AlCoSn (space group I4mm, No. 107) / GGA-PBEsol / unit cell volume: 91.67 Å³ / number of formula units Z: 2
AuMoZr2 (space group Fm-3m, No. 225) / PET-OMat-S (machine-learned potential) / unit cell volume (Z = 4): 307.0 Å³ / volume per atom: 19.18 Å³
Fe2O6PbZr (space group R3, No. 146) / SevenNet-0 (machine-learned potential) / unit-cell volume (hexagonal axes): 375.1 Å³ / number of formula units Z: 3 / volume per atom: 12.50 Å³
Ge5Sn3 (space group Pm, No. 6) / r²SCAN / unit-cell volume: 437.3 Å³ / number of atoms in the cell: 16 / volume per atom: 27.33 Å³